| formula | symmetry | system | functional | remark | result |
|---|---|---|---|---|---|
| orthorhombic SrNi2Al3 | Cmcm | - | r2SCAN meta-GGA | - | principal EFG component Vzz at the Sr site -5.05 ×10²¹ V/m²; η of the EFG at Sr 0.39; magnitude of CQ(Sr) 37.2 MHz; highest nuclear quadrupole resonance frequency of strontium 6.13 MHz; principal EFG component Vzz at the Ni site -2.12 ×10²¹ V/m²; η of the EFG at Ni 0.71 |
| Ag2AsO4 | Fddd | - | r2SCAN meta-GGA | - | product of resistivity and electron mean free path along the least favourable axis 201 ×10⁻¹⁶ Ω m²; charge-current spin polarization Pj -100 % |
| cubic ZrNiZnIn | F-43m | - | r2SCAN meta-GGA | - | compression modulus 129 GPa |
| tetragonal MnCo2CuN | P4/mmm | - | r2SCAN meta-GGA | - | plasma frequency 4.11 eV; root mean square (RMS) electron velocity on the Fermi surface 3.44 ×10⁵ m/s; ρλ 10.9 ×10⁻¹⁶ Ω m²; minimum unscreened plasma frequency 3.05 eV; maximum plasma energy ħω_p 5.65 eV; ρλ product along the best axis 5.49 ×10⁻¹⁶ Ω m² |
| D03 LaMg3 | - | - | r2SCAN meta-GGA | - | ħΩ_p 4.1 eV; root-mean-square Fermi velocity 0.61 ×10⁶ m/s; spin-summed Fermi-level DOS 0.47 per eV per atom; electron-phonon coupling parameter λep 0.29; electron–phonon transport coupling constant λtr 0.30; phonon energy ħω where cumulative λtr(ω) reaches λtr/2 10 meV |
| monoclinic Tb2CrN4 | P2_1/m | - | HSE06 hybrid DFT | 4f levels left out | theoretical band gap 2.2 eV |
| trigonal Ba2ThSn2P4 | P-3m1 | elements: metals | r2SCAN+rVV10 | - | energy cost of the most favourable interchange of two atoms of different species 1.07 eV |
| orthorhombic Sr2VS4 | Pnma | - | r2SCAN meta-GGA | - | mean atoms-in-molecules (AIM) charge on Sr 1.58 e; mean atoms-in-molecules (AIM) charge on V 1.53 e; mean atoms-in-molecules (AIM) charge on S -1.17 e |
| trigonal ordered Ga0.5Al0.5Sb0.25As0.75 | P3m1 | - | mBJ | - | electron effective mass 0.17 m₀ |
| monoclinic MgBiSe2Br | C2/m | - | r2SCAN meta-GGA | - | electron effective mass 0.33 m₀ |
| monoclinic Ag2CdSiSe2S2 | C2 | free carriers (electrons) | HSE06 with spin–orbit coupling | - | maximum power factor per unit relaxation time (PF/τ) at room temperature 1.7 ×10¹⁰ W/(m K² s); maximum power factor per unit relaxation time (PF/τ) at 600 K 4.8 ×10¹⁰ W/(m K² s); maximum power factor per unit relaxation time (PF/τ) at 900 K 8.5 ×10¹⁰ W/(m K² s) |
| tetragonal Cs4LiPu3O12 | I4/m | - | r2SCAN+U | - | distance to the convex hull 53 meV/atom; calculated density 7.11 g cm⁻³ |
| KDyS2(10-11) [R-3m] covered by CaCN2(01-12) [R-3m] | - | - | r2SCAN+rVV10 with HSE06 band edges | 4f levels left out | valence band discontinuity ΔEv (positive if higher in CaCN2) -0.20 eV; conduction band discontinuity ΔEc (positive if higher in CaCN2) 1.49 eV |
| Sc6AsPS4 | C2/m | - | r2SCAN meta-GGA | without LO-TO splitting | highest-frequency Γ mode without LO–TO splitting 341 cm⁻¹ |
| monoclinic SnBr4·5H2O | C2/c | - | r2SCAN+rVV10 | - | ΔEf -1.0 eV/atom |
| monoclinic Sn4AsI2Br3 | C2/m | - | mBEEF | - | electron effective mass 0.19 m₀ |